r2SCAN+U gives orthorhombic SrNi2Fe(PO4)3 (space group No. 74) (calculated at 600 K) a median free path (heat carriers) of 19 nm, a median speed (heat carriers) of 3.4 km/s and a median lifetime (heat carriers) of 4.6 ps.
r2SCAN+rVV10 predicts that hexagonal VMo3Se8 (space group No. 187) (calculated at 600 K) has a median free path (heat carriers) of 50 nm, a median speed (heat carriers) of 2.8 km/s and a median lifetime (heat carriers) of 12 ps.
r²SCAN gives pyrite-type platinum diphosphide (calculated at 300 K) a median free path (heat carriers) of 250 nm, a median speed (heat carriers) of 3.2 km/s and a median lifetime (heat carriers) of 81 ps.
r2SCAN+rVV10 predicts that tetragonal CdZnTe2 (space group No. 115) (calculated at 300 K) has a median free path (heat carriers) of 91 nm, a median speed (heat carriers) of 1.7 km/s and a median lifetime (heat carriers) of 57 ps.
r2SCAN+U predicts that Mn3Fe2Ge3O12 garnet (calculated at 300 K) has a median free path (heat carriers) of 1.8 nm, a median speed (heat carriers) of 2.3 km/s and a median lifetime (heat carriers) of 0.76 ps.
r2SCAN+U gives cubic Mn3Cr2Si3O12 (space group No. 230) (calculated at 300 K) a median free path (heat carriers) of 20 nm, a median speed (heat carriers) of 3.7 km/s and a median lifetime (heat carriers) of 4.3 ps.
r²SCAN predicts that BeSe (space group P42/mnm) (at 600 K) has a median free path (heat carriers) of 36 nm, a median speed (heat carriers) of 2.7 km/s and a median lifetime (heat carriers) of 13 ps.
r²SCAN gives tetragonal Pr2Mn2O3Se2 (space group No. 139) (calculated at 300 K) a median free path (heat carriers) of 3.6 nm, a median speed (heat carriers) of 2.7 km/s and a median lifetime (heat carriers) of 1.2 ps.
r²SCAN predicts that cubic CuCo4GaS8 (space group No. 216) (calculated at 600 K) has a median free path (heat carriers) of 74 nm, a median speed (heat carriers) of 3.5 km/s and a median lifetime (heat carriers) of 19 ps.
r2SCAN+U predicts that orthorhombic ZnNi4O5 (space group No. 71) (calculated at 600 K) has a median free path (heat carriers) of 93 nm, a median speed (heat carriers) of 3.6 km/s and a median lifetime (heat carriers) of 16 ps.
r²SCAN predicts that Ca2MoO5 (space group C2) (at 300 K) has a median free path (heat carriers) of 27 nm, a median speed (heat carriers) of 3.0 km/s and a median lifetime (heat carriers) of 7.9 ps.
r²SCAN gives rhombohedral NaDyS2 (space group No. 166) (calculated at 300 K) a median free path (heat carriers) of 20 nm, a median speed (heat carriers) of 2.3 km/s and a median lifetime (heat carriers) of 8.8 ps.